DFT results

cubic CoMnNbHf (F$\bar{4}$3m) / PBEsol+DMFT / electronic heat capacity coefficient γ 22.072 mJ/(mol K²)
orthorhombic Ru$_6$ScY$_5$ (Immm) / r2SCAN / energy above hull 45 meV/atom / cohesive energy 5.52 eV/atom / states at Fermi level 0.64 per eV per atom / unenhanced Sommerfeld coefficient 18.2 mJ/(mol K²) / density 8.00 g/cm³
V6SnSb (Amm2) / r2SCAN / energy above hull 74 meV/atom / cohesive energy 4.37 eV/atom / states at Fermi level 0.65 per eV per atom / unenhanced Sommerfeld coefficient 12.24 mJ/(mol K²) / density 7.30 g/cm³ / formation energy with spin-orbit coupling -0.138 eV/atom
SrAl2Te4 (I422) / r2SCAN / lowest optical phonon at the zone centre (negative if imaginary) 40.55 cm⁻¹ / mean linear thermal expansion coefficient at 300 K 16.41 10⁻⁶/K / thermal expansion coefficient across the c axis at 300 K 20.09 10⁻⁶/K / thermal expansion coefficient along the c axis at 300 K 9.040 10⁻⁶/K / mean Grüneisen parameter at 300 K 1.103 / heat capacity at constant pressure at 300 K 167.37 J/(mol K)
Ba2NiZn3Ge4 (P-4m2) / r2SCAN / energy above hull 83 meV/atom / cohesive energy 3.25 eV/atom / states at Fermi level 0.43 per eV per atom / unenhanced Sommerfeld coefficient 10.1 mJ/(mol K²) / density 6.51 g/cm³
orthorhombic Al$_2$Ru (Cmcm) / PBEsol+DMFT / electronic heat capacity coefficient γ 2.406 mJ/(mol K²)
tetragonal Ni$_2$PdVGe$_2$ (P4mm) / PBEsol+DMFT / electronic heat capacity coefficient γ 28.158 mJ/(mol K²)
LaRuAl3 (P63/mmc) / r2SCAN / energy above hull 76 meV/atom / cohesive energy 4.77 eV/atom / states at Fermi level 0.22 per eV per atom / unenhanced Sommerfeld coefficient 2.55 mJ/(mol K²) / density 5.23 g/cm³